Computed values

Within r²SCAN, ThTeS in R3m, rhombohedral is found to have a smallest direct gap of the r2SCAN band structure underlying the model of 2.12 eV.